{"compound": "orthorhombic C10H8CdN6S2", "space_group": "No. 64", "method": "r2SCAN+rVV10", "V/N [A^3/atom]": 11.9}
{"compound": "rhombohedral Bi1 Ca2 O6 Y1", "space_group": "No. 146", "system": "free carriers (electrons)", "method": "r2SCAN+SOC", "Seebeck coefficient at 600 K and a carrier concentration of 1e+18 cm⁻³ [uV/K]": -628, "Seebeck coefficient at 600 K and a carrier concentration of 1e+19 cm⁻³ [uV/K]": -433, "Seebeck coefficient at 600 K and a carrier concentration of 1e+20 cm⁻³ [uV/K]": -256, "Seebeck coefficient at 600 K and a carrier concentration of 1e+21 cm⁻³ [uV/K]": -121}
{"compound": "Mg2Pt3CuSi4", "space_group": "P-4m2", "method": "r2SCAN", "V/N [A^3/atom]": 15.9}
{"compound": "zinc-blende ZnS", "space_group": "No. 216", "experiment": "band gap = 3.6 eV (sphalerite)", "method": "r2SCANh", "calculated direct gap Eg^dir [eV]": 3.37}